crystal; space group; system; theory; remark; result
KRbAuBr3F; Pm; -; SevenNet-l3i5 (machine-learned potential); -; E_f -1.39 eV per atom
monoclinic ordered InAs0.25Sb0.75; Pm; neutral vacant Sb site (site 1 of 3), 32-atom cell, from the pure elements; HSE; doubtful: it includes the strain energy of another functional's geometry; formation energy E_f 2.76 eV
tetragonal Sr2Au4GaAl3; P-4m2; -; r²SCAN; -; bulk modulus K 81 GPa
tetragonal Cr3Pt5; P4/mmm; on the lattice of V3Pt5; r²SCAN+rVV10; -; net magnetization 1.11 μ_B/atom